## CuRhS$_{2}$ [P$\bar{3}$m1, no. 164]
rMS-RPBEl results
cell volume V: 60.64 Å³
number of formula units Z: 1

## Ca2BN5 [R-3m]
PBE results
cell volume V (hexagonal axes, 24 atoms): 379.0 Å³

## AlAuHf [P$\bar{6}$m2, no. 187]
r²SCAN results
cell volume V (3 atoms): 53.97 Å³

## Cs$_{3}$F$_{7}$Ti [P4/mbm, no. 127]
r2SCAN+rVV10 results
cell volume V: 430.5 Å³
number of atoms in the cell: 22

## niobium nitride [Fm$\bar{3}$m, no. 225]
PBEsol results
remark: doubtful
cell volume V (8 atoms): 83.50 Å³

## MoPd$_{2}$ [R$\bar{3}$m, no. 166]
PET-MAD-S 1.6 (machine-learned potential) results
cell volume V (hexagonal axes): 137.3 Å³
number of atoms in the cell: 9
volume per atom: 15.25 Å³

## barium magnesium orthosilicate [P6$_{3}$, no. 173]
r²SCAN results
cell volume V (42 atoms): 632.1 Å³

## Zr4CuAs [P4/mcc]
PET-OMat-S (machine-learned potential) results
cell volume V (12 atoms): 234.8 Å³

## O$_{8}$SiSnZn$_{4}$ [F$\bar{4}$3m, no. 216]
rigid-ion Morse (force field) results
cell volume V (56 atoms): 586.5 Å³

## As$_{3}$La$_{6}$PSe$_{2}$ [C2/m, no. 12]
BEEF-vdW results
cell volume V (24 atoms): 702.4 Å³

## BiInNi$_{2}$Ti$_{2}$ [I$\bar{4}$2d, no. 122]
PET-OMat-S (machine-learned potential) results
cell volume V (Z = 4): 435.9 Å³

## Pt5CdAs [P4/mmm]
PBE results
cell volume V (Z = 1): 117.5 Å³

## Pd$_{2}$RuV [P4/mmm, no. 123]
TM results
cell volume V (Z = 1): 55.49 Å³
volume per atom: 13.87 Å³

## Cs2PbO3 [Cmcm]
MACE-MPA-0 (machine-learned potential) results
cell volume V (Z = 4): 563.2 Å³

## KPZn [P$\bar{6}$m2, no. 187]
AM05 results
cell volume V: 71.79 Å³
number of atoms in the cell: 3

## Al$_{4}$Pd$_{6}$Sr [P$\bar{6}$m2, no. 187]
r²SCAN results
cell volume V (11 atoms): 182.5 Å³
volume per atom: 16.59 Å³

## CuHfKSe$_{2}$Te [Cmcm, no. 63]
r2SCAN+rVV10 results
cell volume V: 622.1 Å³
number of atoms in the cell: 24
volume per atom: 25.92 Å³

## CN$_{2}$Ta$_{2}$V [Ama2, no. 40]
r2SCAN+rVV10 results
cell volume V (Z = 4): 260.4 Å³

## Na2ScO6Cl [R-3]
sX-LDA results
cell volume V (hexagonal axes, Z = 3): 280.5 Å³

## lithium aluminate [I$\bar{4}$2d, no. 122]
HSE06 results
cell volume V (16 atoms): 161.3 Å³

## CaO$_{2}$Sr [P4/mmm, no. 123]
PET-OMat-S+D3(BJ) (machine-learned potential) results
cell volume V: 62.32 Å³
number of formula units Z: 1
volume per atom: 15.58 Å³

## CdZnSe2 [P3m1]
SevenNet-0 (machine-learned potential) results
cell volume V: 427.5 Å³
number of atoms in the cell: 16

## Ni$_{4}$O$_{6}$Zn [Cmcm, no. 63]
r2SCAN+U results
cell volume V (44 atoms): 407.9 Å³

## CrMnO$_{6}$Se [P2$_{1}$, no. 4]
r2SCAN+U+rVV10 results
cell volume V (18 atoms): 227.2 Å³

## PbCdBr4 [P212121]
r2SCAN+rVV10 results
cell volume V: 766.1 Å³
number of atoms in the cell: 24

## cesium sodium bismuth chloride [Fm$\bar{3}$m, no. 225]
PET-OMat-S+D3(BJ) (machine-learned potential) results
cell volume V: 1284 Å³
number of formula units Z: 4

## AlIrNbNi [F$\bar{4}$3m, no. 216]
HSE06 results
cell volume V: 227.2 Å³
number of atoms in the cell: 16

## AsGa$_{2}$In$_{3}$N$_{6}$ [P3m1, no. 156]
PBE results
cell volume V (Z = 1): 173.2 Å³

## CaGa3 [Pm-3m]
r²SCAN results
cell volume V: 78.92 Å³
number of formula units Z: 1

## Ga3AlP2Bi2 [No. 156]
PET-MAD-S 1.6 (machine-learned potential) results
cell volume V: 206.8 Å³
number of formula units Z: 1
volume per atom: 25.85 Å³

## HgO$_{4}$Zn$_{3}$ [P3m1, no. 156]
AM05 results
cell volume V: 104.7 Å³
number of atoms in the cell: 8

## Co$_{4}$Ni$_{5}$Pt [C2/m, no. 12]
PBEsol results
cell volume V (20 atoms): 218.5 Å³